Ti13In3 (Amm2)
functional: r2SCAN meta-GGA
resistivity times mean free path along worst axis: 52.2 ×10⁻¹⁶ Ω m²
spin polarisation of current: 21 %

ZnScCrO<sub>4</sub> (Imma, No. 74)
functional: r²SCAN+U
elastic constant (C11): 274 GPa
elastic constant (C12): 105 GPa
elastic constant (C13): 135 GPa
elastic constant (C22): 308 GPa
elastic constant (C23): 140 GPa
elastic constant (C33): 258 GPa